## Mg2Pd4AuBi [R-3m], (11-20) surface, 4.5 Å film
r2SCAN meta-GGA results
calculated band gap Eg: 0.00 eV

## Ag-Zn-Ga compound AgZn2Ga [Imm2]
r2SCAN meta-GGA results
unscreened Drude plasma energy: 8.01 eV
lowest of the three principal unscreened plasma energies: 7.54 eV
position of the lowest plasmon resonance: 11.82 eV
−ε1/ε2 at 633 nm: 1.2
percentage of solar radiation absorbed by an opaque slab: 19 %
luminous transmittance T_lum for a 10 nm thin film: 14 %

## Si0.88Zr0.12O0.878N0.748 glass
r²SCAN+rVV10 results
remark: a learned potential made the glass
material density: 3.156 g/cm³
Young's modulus E: 153 GPa
mean cationic coordination number ⟨CN⟩: 4.25
average bond length d_avg: 1.770 Å
formation energy: -2.07 eV per atom

## Ge3As2P(20-1) slab [C2/m], P-terminated, with 2 As beneath, from the bulk band edges
HSE06 hybrid DFT results
surface IP: 4.93 eV